Calculated properties

Q: What does rVV10 give for rock-salt SrSe (Fm-3m)?
A: The TO phonon at Γ is 133 cm⁻¹.
Measurements on it find a zone-centre TO phonon of 141 cm⁻¹.

Q: What does HSEsol give for 1T-zirconium disulphide (remark: the highest polar mode's)?
A: The TO phonon at Γ is 342 cm⁻¹.

Q: What does revPBE give for rock-salt NaCl (Fm-3m)?
A: The TO phonon at Γ is 131 cm⁻¹.
As measured, NaCl (Fm-3m) has a zone-centre TO phonon of 164 cm⁻¹ (approximate, single infrared absorption band).

Task: estimate the r2SCAN-L result for zinc-blende aluminum monophosphide.
Answer: TO phonon at Γ 437 cm⁻¹
As measured, it has a zone-centre TO phonon of 54.6 meV (300 K).